We ran DFT (r2SCAN) on PtLaSbO₆ [P312, No. 149] and found that its electron mass m* in the basal (ab) plane is 2.6 mₑ and its effective electron mass in the c direction is 8.3 mₑ. When Ti₂Sr₅N₆ [P1̄, No. 2] is calculated with DFT (r2SCAN), the electron effective mass along an axis tilted 16 degrees from [11̄1̄] is 0.53 mₑ, the electron effective mass along an axis tilted 3 degrees from [11̄1] is 0.66 mₑ and the electron mass in a direction 29° away from the perpendicular to the b–c plane is 0.80 mₑ.